When Ag2ZnSiTe4 in I-42m (temperature: 300) is calculated with PBEsol (remark: without scattering by electrons), the lattice thermal conductivity in its best direction at 300 K by the Boltzmann equation in PBEsol is 1.80 W/(m K), the mean lattice thermal conductivity with one isotope of each element at 300 K by the Boltzmann equation in PBEsol is 1.66 W/(m K), the lattice thermal conductivity along a at 300 K by the Boltzmann equation in PBEsol is 1.80 W/(m K), the lattice thermal conductivity along b at 300 K by the Boltzmann equation in PBEsol is 1.80 W/(m K) and the lattice thermal conductivity along c at 300 K by the Boltzmann equation in PBEsol is 1.34 W/(m K).